- RhTeS2 in C2/m, no. 12: HSE06 hybrid DFT lowest optical phonon at the zone centre (negative if imaginary) 16.91 cm⁻¹
- PbSi3CGe3 in Pmm2, no. 25, under biaxial strain of +1.2% in the (100) plane: GFN1-xTB (tight binding) lowest optical phonon at the zone centre (negative if imaginary) 57.22 cm⁻¹
- ScHfRuPt in F-43m, no. 216: MACE-MPA-0 (machine-learned potential) lowest optical phonon at the zone centre (negative if imaginary) 120.2 cm⁻¹
- CdHg4S3Te2 in R3m, no. 160: N12 lowest optical phonon at the zone centre (negative if imaginary) 13.72 cm⁻¹
- BaHOCl in P63mc, no. 186, same cell size and shape as BaHOBr: r2SCAN meta-GGA lowest optical phonon at the zone centre (negative if imaginary) 25.48 cm⁻¹, mean electronic relative permittivity 2.545, long-wavelength refractive index (mean over directions) 1.595, birefringence (extraordinary less ordinary index) -0.030
- CdY2O4 in Cmcm: r2SCAN meta-GGA lowest optical phonon at the zone centre (negative if imaginary) -46.31 cm⁻¹, mean electronic relative permittivity 4.317, long-wavelength refractive index (mean over directions) 2.078
- ScCuSe2 in R-3m, no. 166: HISS lowest optical phonon at the zone centre (negative if imaginary) 66.85 cm⁻¹
- InAl6N7 in R3m, +1% uniaxial strain along [0001], other dimensions held: GGA-PBEsol lowest optical phonon at the zone centre (negative if imaginary) 66.49 cm⁻¹
- pyrite-type SnO2, uniaxial ε_[111] = +1%, ε_⊥ = 0: r2SCAN meta-GGA lowest optical phonon at the zone centre (negative if imaginary) 109.6 cm⁻¹
- RuCuAl2 in Fm-3m, no. 225: GGA-PBEsol lowest optical phonon at the zone centre (negative if imaginary) 155.8 cm⁻¹, electron-phonon coupling constant λ 0.347, electrons' mean free path at 300 K 9.573 nm
- MgCd2ZnTe4 in Amm2: r2SCAN meta-GGA lowest optical phonon at the zone centre (negative if imaginary) 30.90 cm⁻¹, mean lattice thermal conductivity at 300 K 5.211 W/(m K), mean lattice thermal conductivity at 300 K with a single isotope of each element 5.319 W/(m K)
- ordered Ca0.8Sr0.2O in I4/m, no. 87: GGA-PBEsol lowest optical phonon at the zone centre (negative if imaginary) 167.0 cm⁻¹, mean electronic relative permittivity 3.864, long-wavelength refractive index (mean over directions) 1.966, birefringence (extraordinary less ordinary index) -0.002
- CuPt-ordered In0.5Al0.5P in R3m, no. 160: GGA-PBEsol lowest optical phonon at the zone centre (negative if imaginary) 75.15 cm⁻¹, mean lattice thermal conductivity at 300 K 35.41 W/(m K), lattice thermal conductivity across the c axis at 300 K 39.95 W/(m K), lattice thermal conductivity along the c axis at 300 K 26.33 W/(m K), mean lattice thermal conductivity at 300 K with a single isotope of each element 35.54 W/(m K)
- Ti3O in Cmcm: r2SCAN meta-GGA lowest optical phonon at the zone centre (negative if imaginary) 76.56 cm⁻¹
- Ge3Sn6C in R3m, no. 160, at 3 GPa: r2SCAN meta-GGA lowest optical phonon at the zone centre (negative if imaginary) 24.12 cm⁻¹
- TiZrC2 in R-3m: GGA-PBEsol lowest optical phonon at the zone centre (negative if imaginary) 225.3 cm⁻¹, resistivity from phonons at 300 K (in the basal plane) 16.50 μΩ cm, resistivity from phonons at 300 K (along c) 14.21 μΩ cm, electron-phonon coupling constant λ 0.195, electrons' mean free path at 300 K 19.32 nm
- HfWN2 in P-6m2, no. 187: PET-OMAD-S (machine-learned potential) lowest optical phonon at the zone centre (negative if imaginary) 98.34 cm⁻¹
- Cr4Mg in I4/m, no. 87: PET-OMat-S (machine-learned potential) lowest optical phonon at the zone centre (negative if imaginary) 162.9 cm⁻¹
- CsKPH in P3m1, no. 156: B1WC lowest optical phonon at the zone centre (negative if imaginary) 65.25 cm⁻¹
- ZnPd2Cu in Fm-3m, no. 225, under biaxial strain of -0.8% in the (110) plane: GGA-PBEsol lowest optical phonon at the zone centre (negative if imaginary) 161.2 cm⁻¹
- Cd2ScPd3 in P4/mmm: PET-OMat-S (machine-learned potential) lowest optical phonon at the zone centre (negative if imaginary) 78.84 cm⁻¹
- ZnNbF6 in P312: r2SCAN meta-GGA (remark: doubtful: a missing or small moment may come from starting with too little spin, or none) lowest optical phonon at the zone centre (negative if imaginary) 95.59 cm⁻¹
- Hf2GaSb3 in P-4m2, no. 115, at 4.5 GPa: GGA-PBEsol lowest optical phonon at the zone centre (negative if imaginary) 83.77 cm⁻¹
- Ni2SiO4 spinel, under biaxial strain of -1.5% in the (111) plane: PET-OMat-S (machine-learned potential) lowest optical phonon at the zone centre (negative if imaginary) 157.0 cm⁻¹